Crystal	Space group	Functional	ΔE(VB1–VB2) [eV]
Ag1 F12 Rb2 Sc3	R-3m	r²SCAN	0.00
As2 Ba3 O5 Pa2	I4/mmm	r²SCAN	0.00
Sr2InSe4	P-1	r2SCAN+rVV10	0.00
Ac1 H2 I1 O2	P2$_1$/m	r2SCAN+rVV10	0.00
Li8 P2 Se1	Immm	r²SCAN	0.05
Au1 H6 Rb3	I4/mmm	r²SCAN	0.33
C$_{17}$H$_{16}$N$_2$O$_5$	Cc	r2SCAN+rVV10	0.00
C$_{14}$H$_{18}$	P2$_1$/c	r2SCAN+rVV10	0.00
C5H11NO5	Cc	r2SCAN+rVV10	0.00
Ba2 Cu2 S1 Se2	C2/m	r2SCAN+rVV10	0.01
C$_{15}$H$_9$F$_5$N$_2$O	P-1	r2SCAN+rVV10	0.04
Cu1 Pd1 Sb1 Se3	P2$_1$2$_1$2$_1$	r²SCAN	0.00
cesium hexachloroantimonate	C2/c	r2SCAN+rVV10	0.00
Bi2 Cl1 Dy1 O4	P4/mmm	r²SCAN	0.61
Li5PS4F2	Amm2	r²SCAN	0.68
Ag3 Nb1 S4	P-43m	r2SCAN+rVV10	0.00
C$_{11}$H$_9$BrN$_4$S	Pc	r2SCAN+rVV10	0.00
C$_4$H$_{24}$B$_2$MgN$_4$	P2$_1$2$_1$2	r2SCAN+rVV10	0.03
Ba4 O9 Sb2	P6$_3$/m	r²SCAN	0.00
K2GeAs2	Ibam	r2SCAN+rVV10	0.41
F6 Rb2 Rh1 Tl1	Fm-3m	r²SCAN	0.00
Bi1 La3 O6	R-3	r²SCAN	0.28
N5 Tb1 Y4	I4/mmm	r²SCAN	0.00
Bi2 O6 Sn1 Sr1	R3	r²SCAN	0.16
As1 O1 Sb1 Sr4	I4mm	r2SCAN+rVV10	0.00
C$_{34}$H$_{20}$	C2	r2SCAN+rVV10	0.77
Ag1 Hg2 In1 S4	I-42m	r2SCAN+rVV10	0.04
Y2Be2GeO7	P-421m	r²SCAN	0.00
Rb3 Sb1 Se3	P2$_1$3	r2SCAN+rVV10	0.00
C$_{18}$H$_{21}$O$_6$P	P1	r2SCAN+rVV10	0.69
Cs2 S1 Se2 Sn2	C2/m	r2SCAN+rVV10	1.41
C$_{34}$H$_{20}$CaO$_8$	P-1	r2SCAN+rVV10	0.39